Computed values

At the r2SCAN+rVV10 level, Hf2RuCu (space group Fm-3m) shows a cell volume of 267.4 Å³ and a number of formula units Z of 4.
At the r2SCAN+rVV10 level, KSr2PuCl8 (space group P2/m) shows a cell volume of 379.7 Å³, a number of formula units Z of 1 and a volume per atom of 31.64 Å³.
At the DFT (r2SCAN) level, NbTcTe (space group F-43m) shows a cell volume (12 atoms) of 238.8 Å³.
According to DFT (r2SCAN), Na2NbSbO6 (space group P21/c) has a cell volume of 231.0 Å³ and a number of formula units Z of 2.
According to MACE-MPA-0 (machine-learned potential), Fe7Pd (space group Pmmm) has a cell volume of 99.54 Å³ and a number of formula units Z of 1.
According to DFT-PBEsol, Ru2Ir (space group P-6m2) has a cell volume (6 atoms) of 81.37 Å³.
According to DFT-PBEsol, gamma-MoC (space group P-6m2) has a cell volume (Z = 1) of 20.32 Å³ and a volume per atom of 10.16 Å³.
According to r2SCAN+rVV10, PdGeSb2S6 (space group C2/m) has a cell volume (Z = 4) of 1006 Å³ and a volume per atom of 25.14 Å³.
At the revTPSS level, MnPd (space group P4/mmm) shows a cell volume of 28.38 Å³, a number of formula units Z of 1 and a volume per atom of 14.19 Å³.
At the r2SCAN+rVV10 level, Nb10FeRe (space group I4/mmm) shows a cell volume (24 atoms) of 408.9 Å³.
According to rev-vdW-DF2, YAlN2 (space group R-3m) has a cell volume (hexagonal axes) of 138.8 Å³ and a number of atoms in the cell of 12.
According to PW91, B2 CaCd has a cell volume (Z = 1) of 56.34 Å³.
At the DFT (r2SCAN) level, Sc3ZnC (space group Imma) shows a cell volume (20 atoms) of 357.8 Å³ and a volume per atom of 17.89 Å³.
According to r2SCANh, ZnBe2O3 (space group Cmcm) has a cell volume of 218.9 Å³, a number of atoms in the cell of 24 and a volume per atom of 9.120 Å³.
According to DFT (r2SCAN), BaHfSnTe5 (space group Pm) has a cell volume of 2361 Å³ and a number of formula units Z of 8.
According to r2SCAN+D3(BJ), Sb4Sc3BiSe6Te6 (space group Pm) has a cell volume (20 atoms) of 574.2 Å³.